{"compound": "RaPb4S5", "space_group": "Immm, #71", "method": "r2SCAN shifted to the HSE06 gap + spin-orbit coupling", "static refractive index n(0)": 3.45, "clamped-ion dielectric permittivity ε(∞)": 11.9, "refractive index n (λ = 589 nm)": 4.30, "birefringence Δn at long wavelengths": 0.144, "589 nm birefringence": 0.419, "E_onset (direct absorption, α = 1/μm) [eV]": 1.14}